DFT results

r2SCAN run on CsCuMgS2 in I-4m2, no. 119 finished: atomic volume = 23.7 Å³ per atom
rVV10 run on oxygen difluoride in I4_1/amd, no. 141, at p = 2 GPa finished: lowest zone-centre optic mode frequency (negative when imaginary) = 31.09 cm-1
r2SCAN run on Ti3Ni2RhGa3 in P-62m finished: n(Ti 3d) per atom summed over filled states = 2.9, centroid of the occupied Ti 3d PDOS (EF = 0) = -1.99 eV, n(Ni 3d) per atom summed over filled states = 8.8, centroid of the occupied Ni 3d PDOS (EF = 0) = -2.30 eV, n(Rh 4d) per atom summed over filled states = 8.3, centroid of the occupied Rh 4d PDOS (EF = 0) = -3.20 eV
PBEsol run on ditantalum pentoxide in Fdd2, no. 43, lattice parameters set to V2O5 values finished: lowest zone-centre optic mode frequency (negative when imaginary) = 56.19 cm-1, one-third of the trace of the high-frequency dielectric tensor = 3.674, directionally averaged long-wavelength refractive index = 1.917 [lab value: unstrained Ta2O5 (phase not stated): electronic permittivity 4.84 (refractive index squared), refractive index 2.24 (single crystal, at 514.5 nm)]
r2SCAN run on tetralithium diphosphate in P-1, no. 2 finished: ΔE_hull = 0.0 meV per atom, atomization energy per atom = 5.08 eV/atom, theoretical density = 2.37 g/cm3
r2SCAN run on YMn8Fe4 in Cm, no. 8 finished: elastic modulus c44 = 58.8 GPa, elastic modulus c55 = 85.0 GPa, elastic modulus c66 = 57.7 GPa, elastic modulus c15 = 5.6 GPa, elastic modulus c25 = -4.3 GPa, elastic modulus c35 = -2.6 GPa
r²SCAN+U run on CaFeO2Cl in C2/m, no. 12 finished: mean Bader effective charge QB of Ca = 1.61 e, mean Bader effective charge QB of Fe = 1.85 e, mean Bader effective charge QB of O = -1.32 e, mean Bader effective charge QB of Cl = -0.83 e
OFR2 run on ScMnFe2C in P4/mmm, no. 123 finished: DOS near EF (about ±0.4 eV) = 0.550 states/eV per atom, maximum atom-resolved spin moment = 2.072 μ_B
HSE06 run on Ag2HgAuF8 in P-1 finished: largest magnitude of the magnetisation integrated over one Ag-centred atomic sphere = 0.33 μ_B
r²SCAN+U run on CeNiV2O8 in P-3m1, no. 164 finished: magnetic moment per atom = 0.17 μB per atom
r2SCAN run on Gd3Pd2Tl3 in P-62m finished: γ (most stable face and termination) = 0.83 J/m², work function of the most stable termination of the lowest-energy surface = 3.95 eV
HSEsol run on CuP15 in P2_1/c, no. 14 finished: computed direct gap Eg^dir = 1.98 eV, theoretical density = 2.64 g/cm3, ΔE vs. competing phases = 13 meV per atom
r²SCAN+rVV10 run on Cs2KNp3S8 in R3m, no. 160 finished: ΔE_hull = 101 meV per atom, atomization energy per atom = 4.60 eV/atom, theoretical density = 4.52 g/cm3, ΔHf (incl. SOC) = -1.618 eV/atom
r²SCAN+U run on NaLiNi(PO4)F in P2_1/c, no. 14, T/K = 300 finished: a-axis lattice thermal conductivity = 2.2 W/mK, lattice contribution to the b-axis thermal conductivity = 2.4 W/mK, c-axis phonon thermal conductivity kph = 2.6 W/mK
r2SCAN run on C in place of Si at the interface of Ti5Si3(0001) on Si(111), 1.95×10¹⁴ per cm² (remark: another sort of site lies lower; a lone dopant may differ; an idealized interface; this method failed its lab check) finished: electron barrier height = 0.43 eV, hole Schottky barrier height = 0.35 eV
r2SCAN run on BaAg2TiS4 in I222, no. 23 finished: elastic modulus c44 = 14.1 GPa, elastic modulus c55 = 10.0 GPa, elastic modulus c66 = 19.3 GPa
r²SCAN with spin–orbit coupling run on NaLi2Sb3S6 in C2/m, no. 12 finished: VB spin splitting = 0.00 meV, linear-in-k valence-band spin-splitting parameter = 0.00 eV Å, spin splitting ΔCB = 0.00 meV, coefficient α of the linear-in-k spin splitting in the conduction band = 0.00 eV Å
r2SCAN run on CaMg3O4 in Cmmm finished: computed band gap Eg = 4.97 eV
r²SCAN+rVV10 and r²SCAN run on Ag3InAl2Se6 in I-4 finished: vibrational frequency with the highest IR intensity = 354 cm-1, intensity of the strongest infrared line = 725 km/mol, total intensity of the IR-active modes = 2615 km/mol, highest infrared-active longitudinal optical mode frequency = 381 cm-1
HSE06 run on RbYO2 in R-3m, no. 166 finished: computed direct gap Eg^dir = 5.34 eV
HSE06 with spin–orbit coupling run on Ge5As2Te8 in P-3m1, no. 164, n-type conduction finished: Seebeck coefficient (1e+18 cm⁻³ doping, 300 K) = -113 μV/K, Seebeck coefficient (1e+19 cm⁻³ doping, 300 K) = -305 μV/K, Seebeck coefficient (1e+20 cm⁻³ doping, 300 K) = -105 μV/K
r²SCAN+D3(BJ) run on ZrTiAg in I4mm, no. 107, ε_[100] = +2%, uniaxial finished: DOS near EF (about ±0.2 eV) = 0.547 states/eV per atom, Fermi-surface average of vF = 3.671 10⁵ m/s, E(ε) − E(0) = 2.464 meV per atom, applied uniaxial stress (σ > 0 for tension) = 2.099 GPa
phonons at Γ and the response to a field (r²SCAN+rVV10) run on Zn2TeS in Cm finished: relative permittivity εr (static, AMSET input) = 9.8, ħω_po = 34 meV
DD-RSH-CAM run on BaPtWO6 in P312, no. 149 finished: computed minimum vertical band gap = 4.530 eV
HSE06 run on Ca2FeNbO6 in P21/c finished: largest magnitude of the magnetisation integrated over one Fe-centred atomic sphere = 4.06 μ_B
r²SCAN+rVV10 run on Ca3PBr3 in I4132 finished: conduction-band effective mass = 0.66 mₑ
r²SCAN+rVV10 run on amorphous silicon-tellurium-selenium (37 at.% Si, 40 at.% Te and 23 at.% Se) (remark: a learned potential made the glass; this method failed its lab check; its conductivities tend to be low) finished: Allen–Feldman κ at 600 K = 0.137 W/mK
r²SCAN+rVV10 run on tetragonal Sn(110) on top of orthorhombic FeB(210) finished: work of separation = 1.73 J/m², closest atomic contact across the interface = 2.45 Å, CPD = -0.52 eV
HSE06 run on α-magnesium pyrovanadate in P2_1/c, no. 14, vanadium vacancy defect (Va_V), Wyck. 4e, frac. coords [0.36, 0.74, 0.03] finished: acceptor ionization energy (0/-1) = 3.24 eV, E_CBM - E(0/-1) = 1.54 eV, E(-1/-3) - E_VBM = 4.17 eV, E_CBM - E(-1/-3) = 0.62 eV, E(-3/-5) - E_VBM = 4.77 eV, E_CBM - E(-3/-5) = 0.01 eV
r2SCAN run on NbB2 in I41/amd, spin-orbit: if heavy finished: logarithmic average phonon frequency ω_log in r2SCAN, including any spin-orbit correction = 35.1 meV, intrinsic London penetration depth from r²SCAN, with any correction for spin-orbit coupling = 31 nm, ξ_clean (r²SCAN, incl. spin-orbit coupling correction, if any) = 74 nm, spread of the SC gap Δ(k) over the FS (r2SCAN, incl. any SOC correction) = 29 %, product λ⟨ω²⟩ of EPC constant and mean square phonon frequency in r2SCAN, with any SOC correction = 1545 meV²
HSE06 run on NaBa3Y3Si6O20 in Ama2, no. 40 finished: computed direct gap Eg^dir = 6.55 eV, computed Eg (with SOC) = 6.48 eV
HSE06 run on SiO2 in P6222 finished: optical dielectric constant = 2.24, index of refraction = 1.50, birefringence = 0.006, reflectance in the transparent region below the gap = 0.039, electronic polarizability αe = 2.85 Å³ per formula unit [lab value: refractive index 1.54 (high (β) quartz, at 589 nm, mean index, high-temperature form), size of the birefringence 0.007 (β-quartz (high temperature), high-temperature phase); SiO2 (amorphous): electronic permittivity 2.15 (high-frequency dielectric constant)]